DFT results

Q: What does r2SCAN meta-GGA give for HfTiNi₂Ge₄ (P4mm)?
A: The DOS at the Fermi level is 0.58 per eV per atom.

Task: estimate the r2SCAN meta-GGA result for Zr5Ni2Ir (I4/mcm).
Answer: DOS at the Fermi level 1.06 per eV per atom

Task: estimate the r2SCAN meta-GGA result for CaGa₂Al₆ (P4/mmm).
Answer: DOS at the Fermi level 0.34 per eV per atom

Task: estimate the r2SCAN meta-GGA result for Ag2Ga5Al5 (C2/m).
Answer: DOS at the Fermi level 0.35 per eV per atom

Task: estimate the r2SCAN meta-GGA result for Ni2HfGa (Fm-3m).
Answer: DOS at the Fermi level 0.68 per eV per atom

Task: estimate the r²SCAN+rVV10 result for Sr₂PtAs₂ (C2/m).
Answer: DOS at the Fermi level 0.34 per eV per atom

Q: What does r²SCAN+rVV10 give for TlGdAgTe₃ (Cmcm)?
A: The DOS at the Fermi level is 0.51 per eV per atom.

Q: What does r2SCAN meta-GGA give for Pd₃PtB₂ (Pm)?
A: The DOS at the Fermi level is 0.27 per eV per atom.